Computed values

| Crystal | Symmetry | Theory | Result |
|---|---|---|---|
| rhombohedral Mg4Au3Sn | #166 | r2SCAN | optical absorption per unit volume of a small spherical particle in water between 400 and 700 nm 10 μm²/μm³; optical absorption per unit volume of a small spherical particle in water between 700 and 1350 nm 1.5 μm²/μm³ |
| TiW(100) [bcc (100)] deposited on HoS(100) | - | r2SCAN+rVV10 | interfacial work of separation 1.91 J/m2; shortest interfacial contact distance 2.44 angstrom; work function of the film minus that of the substrate 1.79 eV |